Calculated properties

Formula & Space group & Functional & Remark & Result \\
\hline
MoSSe & P$\bar{3}$m1 & DFT-LDA & - & unit cell volume (Z = 2) 109.5 Å³; volume per atom 18.24 Å³ \\
EuRbO$_2$ & R$\bar{3}$m & r²SCAN & - & unit cell volume (hexagonal axes) 215.6 Å³; number of atoms in the cell 12 \\
AuRb$_2$I$_8$ & C2/m & r2SCAN+rVV10 & - & unit cell volume (Z = 2) 970.0 Å³ \\
InIr$_8$La$_3$ & R3m & r²SCAN & - & unit cell volume (hexagonal axes, Z = 3) 671.0 Å³ \\
Sn$_3$S$_4$Se$_2$ & C2/m & PBE+D3(BJ) & - & unit cell volume (Z = 2) 424.6 Å³; volume per atom 23.59 Å³ \\
CuPbBS$_3$ & C2/m & r²SCAN & - & unit cell volume 538.3 Å³; number of atoms in the cell 24 \\
Os$_2$B$_3$ & P6$_3$/mmc & PET-MAD-S 1.6 (machine-learned potential) & - & unit cell volume 95.73 Å³; number of atoms in the cell 10 \\
Zn$_2$CuCoMgAs$_3$ & Pmm2 & r2SCAN+rVV10 & - & unit cell volume (16 atoms) 278.7 Å³; volume per atom 17.42 Å³ \\
Au$_2$SrO$_4$ & I4$_1$/a & r²SCAN & - & unit cell volume (Z = 4) 393.1 Å³ \\
Zn$_2$Mg$_{10}$Ba & Fmmm & r²SCAN & - & unit cell volume 1218 Å³; number of formula units Z 4 \\
TeS & P3221 & r²SCAN & - & unit cell volume (Z = 3) 186.1 Å³ \\
CaGeSiO$_5$ & C2/c & r²SCAN & - & unit cell volume 346.2 Å³; number of formula units Z 4; volume per atom 10.82 Å³ \\
TaNb4N5 & R-3m & PET-OMat-S (machine-learned potential) & - & unit cell volume (hexagonal axes) 331.0 Å³; number of formula units Z 3 \\
SnIn$_4$Ni$_3$ & P4mm & r²SCAN & - & unit cell volume (Z = 1) 145.3 Å³ \\
CoB$_2$O$_4$ (cobalt metaborate) & C2/c & PET-OMat-S (machine-learned potential) & not the ground state & unit cell volume 226.1 Å³; number of formula units Z 4 \\
Mg4Au4GaSn3 & P-43m & GGA-PBEsol & - & unit cell volume 257.6 Å³; number of formula units Z 1 \\